[r²SCAN] Zn12Hf (I4/mmm): N(EF) = 0.24 per eV per atom
[r²SCAN] CaBaSi (P-62m): N(EF) = 0.014 per eV per atom
[r²SCAN] Al3Cu2NiHf3 (P-62m): N(EF) = 0.39 per eV per atom
[r²SCAN] Sn3Ni4MgSr2 (P-4m2): N(EF) = 0.65 per eV per atom